First-principles data

## Ba2CaCuF14Sb2 (C2/c)
r2SCAN results
magnetic moment: 0.05 μB/atom

## AsSbSe2Te (R3m)
r2SCAN+rVV10 results
formation enthalpy: -0.16 eV/atom

## CaCu4Zn4, film with its surfaces parallel to the (101) planes, about 11 Å thick (on the ordered crystal's own axes), with Au for the outermost Cu
HSE06 results
calculated electronic band gap: 0.00 eV

## W3ReC4 (P-6m2)
r2SCAN results
crystallographic density Dx: 15.86 g cm⁻³
energy above the lowest-energy combination of other phases: 22 meV/atom
cohesive energy per atom: 7.86 eV/atom
electronic density of states at the Fermi level N(EF): 0.18 per eV per atom

## MgRh2V (Fm-3m)
PET-OMat-S (machine-learned potential) results
modulus of rigidity (Hill average): 49.44 GPa
polycrystalline Young's modulus (Hill): 135.5 GPa
C11: 210.4 GPa
C12: 156.8 GPa
C44: 74.47 GPa
Poisson's ratio (Hill): 0.371

## YMoC2 (Pnma), (100) surface, ending in C over C and YMo
r2SCAN results
mean of the two principal surface stresses (tension positive): -3.7 N/m

## Cl3NNd2 (Pbcn)
r2SCAN results
n-type DOS effective mass: 0.98 m₀
effective DOS Nc (T = 300 K): 2.4e+19 cm⁻³
gap to the next-higher conduction band: 0.13 eV
hole effective mass mp*: 2.9 m₀
valence-band density-of-states effective mass: 4.5 m₀
effective density of states in the valence band at room temperature: 2.4e+20 cm⁻³

## HgI6MgNp (P312)
r2SCAN+rVV10 results
abs(m_spin) on Np (SOC): 3.06 μ_B

## Cu2NiTaO6 (P1)
r2SCAN+U results
formation enthalpy: -1.64 eV/atom

## CdO2Se2Zn3 (C2)
r2SCAN results
formation enthalpy: -1.08 eV/atom

## KLuS2 (R-3m), electrons
HSE06 with spin–orbit coupling results
Seebeck coefficient (1e+18 cm⁻³ doping, 300 K): -530 uV/K
Seebeck coefficient (1e+19 cm⁻³ doping, 300 K): -334 uV/K
Seebeck coefficient (1e+20 cm⁻³ doping, 300 K): -152 uV/K
Seebeck coefficient (1e+21 cm⁻³ doping, 300 K): -41 uV/K

## CoNiP2Ti4 (Pm)
r2SCAN results
EFG Vzz (Co): -1.81 ×10²¹ V/m²
EFG asymmetry parameter η at the Co site: 0.23
magnitude of e²qQ/h at the Co site: 18.4 MHz
max. NQR freq. (Co): 3.92 MHz
EFG Vzz (Ni): -1.64 ×10²¹ V/m²
EFG asymmetry parameter η at the Ni site: 0.79